Simulation summary

* Ca(100) (Fm-3m) grown on Fe3Al(100) (Fm-3m): r2SCAN+rVV10 W_sep 1.86 J/m2, shortest interatomic distance across the interface 3.11 Å, work function of Ca minus that of Fe3Al -1.23 eV
* In(110) (I4/mmm) grown on BaSb2O6(10-12) (P-31m): r2SCAN+rVV10 (remark: this method failed a lab check: work of separation) W_sep 1.33 J/m2
* Fm-3m PbS(100) on Fm-3m PbSe(100): r2SCAN+rVV10 W_sep 0.72 J/m2, shortest interatomic distance across the interface 2.99 Å, interfacial dipole 0.04 eV
* CsPbF3(110) (Pm-3m) grown on BaTiO3(100) (P4mm), coincidence cell 3: r2SCAN+rVV10 W_sep 1.44 J/m2, shortest interatomic distance across the interface 1.94 Å, interfacial dipole -0.663 eV